DFT results

compound & symmetry & case & functional & volume [Å3/atom] \\
\hline
magnesium titanium fluoride MgTiF6 & C2/m & - & WC & 13.8 \\
intermetallic Fe2PtNi9 & Cmmm & +3% uniaxial strain along [001] & MACE-MPA-0 (machine-learned potential) & 11.6 \\
cubic Cs2AgBiBr6 & - & - & MACE-MPA-0 (machine-learned potential) & 38.3 \\
intermetallic WNi3 & P21/m & - & r²SCAN & 11.6 \\